First-principles data

* AgCu2SbTe4 in I-42m, interstitial N: r²SCAN+rVV10 relaxation volume of one N interstitial 0.7 Å³, M_tot(host cell + one N atom) − M_tot(host cell) 0.00 μB